First-principles data

Crystal; Space group; System; experimental value; Functional; Remark; Result
RhFe3; Immm, no. 71; -; Fe0.75Rh0.25 (alloy): saturation moment per atom 2.39 μB (0 K); r2SCAN with spin–orbit coupling; -; "magnetic anisotropy constant 0.35 MJ/m³; magnetic anisotropy energy 0.036 meV per magnetic atom; magnetic anisotropy field 0.39 T; magnetic hardness parameter 0.30; bound on the energy product 571 kJ/m³; spin magnetisation 2.23 T"
TiZrHf2Se8; P2, no. 3; -; -; r2SCAN+D3(BJ); -; theoretical smallest direct gap 0.540 eV
molybdenum sulfide selenide; P-6m2, no. 187; Se antisite on the S site, in the growth limit that most favours this defect; -; r2SCAN+rVV10 with HSE06 band edges; -; formation energy with Fermi level in mid gap -0.07 eV
Ca3As2P; P-62m, no. 189; -1.5% strain applied along the [0001] axis; -; PBEsol; -; theoretical band gap 0.00 eV
BiPdSe; P3m1, no. 156; neutral Se vacancy, supercell size: 27 atoms, reference: pure elements; -; PBEsol; -; formation energy 1.57 eV
Zr4ON; C2/c, no. 15; -; -; r2SCAN; -; volume 16.1 Å³/atom
TiO2(101) (I4_1/amd) on top of SiO2(100) (I-42d), coincidence cell 2; -; -; -; r2SCAN+rVV10; -; shortest distance across 1.64 Å
Cu2Co; Cmcm, no. 63; -; -; r2SCAN; -; "shear modulus 57.8 GPa; Young's modulus 155 GPa; Poisson ratio 0.34; density 9.12 g/cm³; hydrostatic bulk modulus 166 GPa; universal anisotropy index 0.61"
Sn3Ni2Cu4Sb3; R32, no. 155; biaxial ε∥ = +3%, (11-20) plane; -; PBEsol; -; volume 18.4 Å³/atom
Ce3ThU2N6; C2/m; -; -; r2SCAN; -; "sizes of spin moments (with spin-orbit coupling, Ce) 0.65 μB; sizes of spin moments (with spin-orbit coupling, U) 0.91 μB"
Co4Nb3B7; Cmcm, no. 63; -; -; r2SCAN with spin–orbit coupling; -; spin magnetisation 0.12 T
Sn2Zn2As3P; C2, no. 5; conduction electrons; -; r2SCAN with spin–orbit coupling; The undoped crystal's own electrons and holes change the coefficient by 10 μV/K or more up to 10¹⁸ per cm³ at 900 K, and the second set's often at heavier doping and lower temperature too. Those values hang on the gap, and on giving electrons and holes the same relaxation time. r2SCAN usually makes a gap too narrow. HSE06 gives these bands a gap of 0.95 eV; "highest power factor over relaxation time (300 K) 8.7 ×10¹⁰ W/(m K² s); highest power factor over relaxation time (600 K) 30 ×10¹⁰ W/(m K² s); highest power factor over relaxation time (900 K) 58 ×10¹⁰ W/(m K² s)"
CoTbC; P4_2/mmc, no. 131; -; -; r2SCAN; -; "field gradient Vzz (Co) -12.2 ×10²¹ V/m²; field gradient's asymmetry (Co) 0.10; quadrupole coupling size (Co) 124 MHz; highest NQR line (Co) 26.6 MHz; field gradient Vzz (C) -2.66 ×10²¹ V/m²; field gradient's asymmetry (C) 0.04"
ScAuSrTe3; P2_1/m, no. 11; conduction electrons; -; r2SCAN with spin–orbit coupling; The undoped crystal's own electrons and holes change the coefficient by 10 μV/K or more up to 10¹⁸ per cm³ at 300 K, up to 10¹⁹ at 600 K and up to 10¹⁹ at 900 K, and the second set's often at heavier doping and lower temperature too. Those values, of which some even have their sign reversed, hang on the gap, and on giving electrons and holes the same relaxation time. r2SCAN usually makes a gap too narrow. HSE06 gives these bands a gap of 0.57 eV; "Seebeck coefficient at 900 K (doping 1e+19 per cm³) -88 μV/K; Seebeck coefficient at 900 K (doping 1e+20 per cm³) -177 μV/K; Seebeck coefficient at 900 K (doping 1e+21 per cm³) -56 μV/K"
Al(111) (Fm-3m) on top of Ti3AlN(111) (Pm-3m); -; -; -; r2SCAN+rVV10; -; "work of separation 3.37 J/m²; shortest distance across 2.61 Å; contact potential -0.53 eV"
CsO3Br; R3m; (11-20) surface, 6.4 Å film; -; r2SCAN; -; surface electron affinity 1.79 eV
MnUF6·3H2O; C2/c; -; -; HSE06; -; "sizes of the largest moments within atomic spheres (Mn) 4.25 μB; sizes of the largest moments within atomic spheres (U) 1.71 μB"
MnCu2SiS4; I-42m, no. 121; -; -; r2SCAN and PBEsol+U; -; "largest longitudinal e 0.19 C/m²; largest longitudinal d 2.2 pC/N; largest shear d 5.1 pC/N; size of hydrostatic d 0.0 pC/N; largest longitudinal g 25.6 mV m/N; largest thickness coupling k2 0.3 %"
Ag2BaF8; I-4, no. 82; -; -; r2SCAN; -; formation energy -2.06 eV/atom
Co2Pt2Ni3Al7; P4/mmm; -; -; MACE-MPA-0 (machine-learned potential); -; "elastic constant C44 103.5 GPa; Poisson's ratio (Hill average) 0.344; longitudinal speed of sound in a polycrystal 5.757 km/s; transverse speed of sound in a polycrystal 2.805 km/s; elastic Debye temperature 403.2 K"
BeMgO2; Pna2_1, no. 33; -; -; r2SCAN; -; "elastic constant (C44) 103 GPa; elastic constant (C55) 79.8 GPa; elastic constant (C66) 90.3 GPa"
InxY1−xN (x = 0.633); P6_3mc, no. 186; random substitutional alloy; -; r2SCAN; -; volume 16.4 Å³/atom
Ga2Ir2OsMn7; P-4m2, no. 115; -; -; r2SCAN; -; "density 10.98 g/cm³; energy above competing phases -8 meV/atom; cohesive energy 4.57 eV/atom; states at Fermi level 0.35 per eV per atom"
RbFrS2; Imm2, no. 44; -; -; r2SCAN+rVV10; -; "electrons per atom (filled shells, Rb 4p) 6.0; band centre from the valence band top (filled shells, Rb 4p) -11.34 eV; electrons per atom (filled shells, S 3p) 4.9; band centre from the valence band top (filled shells, S 3p) -2.16 eV"
delafossite copper gallium oxide; R-3m, no. 166; -; -; AFQMC on cohesion (with the RPA's size correction); -; "cohesive energy by AFQMC 4.60 eV per atom; share of the cohesive energy that comes from correlation 45 %"
non-crystalline AlNO (atomic ratio Al:N:O = 42.9:14.3:42.9); -; electrons trapped by the film itself, mean value for the sites sampled; -; HSE06; "this method missed its lab check in oxides; a learned potential made the glass; only 1 of 6 sites gave a value"; "vertical level above valence band (charge -1 to -2) 5.65 eV; vertical level below conduction band (charge -1 to -2) -1.05 eV"
Cs7Fe2O8; P21/c; -; -; r2SCAN+U; -; "elastic constant (C44) 10.0 GPa; elastic constant (C55) 13.7 GPa; elastic constant (C66) 9.9 GPa; elastic constant (C15) 4.3 GPa; elastic constant (C25) 2.5 GPa; elastic constant (C35) -2.4 GPa"
NiFeHf4; P4/mmm, no. 123; -; -; HSE06; -; theoretical band gap 0.00 eV
Y2PCl2; P-3m1, no. 164; -; -; r2SCAN+rVV10; -; "interband ε2 (3 eV) 2.8; interband ε2 (5 eV) 3.2"
PdNb2Ta2; Fmmm, no. 69; -; -; r2SCAN; -; states at the Fermi level 1.06 per eV per atom
MgY2C; P6_3/mmc, no. 194; -; -; r2SCAN; -; "interband ε2 (3 eV) 7.2; interband ε2 (5 eV) 5.3"
C18H12O14Yb2; P-1, no. 2; -; -; HSE06; -; theoretical least direct gap 4.12 eV